DFT results

| Compound | System | Functional | Quantum efficiency at 850 nm [%] | Bandwidth-efficiency product [GHz] |
|---|---|---|---|---|
| arsenopyrite FeAsS | wavelength: 850, thickness: 2000, diameter: 20, bias: 3, gap: HSE06, bands: semilocal | a photodiode's simulation (drift-diffusion, with HSE06's gap and AMSET on r2SCAN's bands) | 0.00 | 0.00 |